Computed values

NiSi<sub>3</sub>P<sub>4</sub> (I-42m, #121) by PET-OMat-S+D3(BJ) (machine-learned potential) => unit-cell volume 272.6 Å³, number of atoms in the cell 16
Mg16CdAl12 (I-43m) by DFT (r2SCAN) => unit cell volume (58 atoms) 1149 Å³
Al2PBi (R-3m) by DFT (r2SCAN) => volume of the conventional unit cell (hexagonal axes, Z = 3) 248.6 Å³
Ba<sub>4</sub>Mo<sub>3</sub>O<sub>10</sub> (P2<sub>1</sub>, #4) by hybrid DFT (HSE06) => unit cell volume 520.2 Å³, number of atoms in the cell 34
ideal beta-cristobalite germania (Fd-3m, #227) by DFT (r2SCAN) => volume of the unit cell 510.8 Å³, number of formula units Z 8, volume per atom 21.29 Å³
MnInSiO<sub>5</sub> (Pnnm, #58) by r²SCAN+U => volume of the unit cell (Z = 4) 434.2 Å³, volume per atom 13.57 Å³
GaAl (Aem2, #39) by PET-OMat-S (machine-learned potential) => conventional cell volume 160.3 Å³, number of formula units Z 4
beta-SnS (Cmcm) by HSE06+D3 => unit cell volume (8 atoms) 180.9 Å³
ZrMoN2 (Amm2) by r²SCAN+D3(BJ)+SOC => volume of the unit cell 176.3 Å³, number of atoms in the cell 16
Ni<sub>2</sub>IrCuAl<sub>2</sub> (P-4m2, #115) by MACE-MPA-0 (machine-learned potential) => unit cell volume (6 atoms) 92.86 Å³
Pt<sub>5</sub>GaP (P4/mmm, #123) by DFT (PBEsol) => unit cell volume 104.1 Å³, number of formula units Z 1, volume per atom 14.87 Å³
Sr<sub>2</sub>CuAuO<sub>4</sub> (C2/m, #12) by MS-PBEl => cell volume 249.9 Å³, number of formula units Z 2